Computed values

r2SCAN meta-GGA run on Tb3Si2S8I (space group C2/c) finished: highest polar longitudinal frequency = 584 cm-1
r²SCAN+U+rVV10 run on BaCuCo2Cl8 (space group P-1) finished: quadrupole coupling size (Cu) = 85.7 MHz, highest NQR line (Cu) = 42.8 MHz, field gradient Vzz (Co) = -1.60 ×10²¹ V/m², field gradient's asymmetry (Co) = 0.40, quadrupole coupling size (Co) = 16.2 MHz, highest NQR line (Co) = 3.41 MHz
r²SCAN+rVV10 with HSE06 band edges run on SrSb2F12 (space group P-1), point defect V_F, site 2i at 0.44 0.79 0.09, in the growth that favours it most (remark: further charges may be stable) finished: formation energy with Fermi level in mid gap = 0.69 eV
HSE06+SOC run on CdSe0.1875Te0.8125/CdTe heterojunction (substrate: CdTe(001)) finished: electron barrier from the first layer into the second = 0.191 eV, hole barrier from the first layer into the second = -0.053 eV, calculated first layer's gap = 1.128 eV, calculated second layer's gap = 1.266 eV
r²SCAN+SOC run on LaP7 (space group P21/c) (remark: The undoped crystal's own electrons and holes change the coefficient by 10 μV/K or more up to 10¹⁹ per cm³ at 900 K, and the second set's often at heavier doping and lower temperature too. Those values hang on the gap, and on giving electrons and holes the same relaxation time. r2SCAN usually makes a gap too narrow. HSE06 gives these bands a gap of 1.43 eV) finished: undoped Seebeck coefficient with scattering by density of states (600 K) = -744 μV/K, undoped Seebeck coefficient with scattering by density of states (900 K) = -526 μV/K
r²SCAN+U shifted to the HSE06 gap run on V3Zn2O8 (space group P-1) finished: refractive index at 589 nm (at 31° from c) = 2.16, refractive index at 589 nm (at 51° from b) = 2.41, refractive index at 589 nm (at 12° from a) = 2.47
r²SCAN+rVV10 run on cuprous iodide (space group P4/nmm) finished: energy above hull = 27 meV/atom, cohesive energy = 2.96 eV/atom, density = 6.06 g/cm³, formation energy with spin-orbit coupling = -0.153 eV/atom; vs observed: CuI (F-43m): cohesive energy = 2.65 eV per atom, density = 5.63 g/cm³ (298 K), formation enthalpy = -16.26 kcal/mol (from solid iodine)
r2SCAN meta-GGA run on NASICON NZP finished: electron Frohlich coupling = 10.3, hole Frohlich coupling = 5.23, hole polaron binding = 426 meV, mean longitudinal polar phonon = 75 meV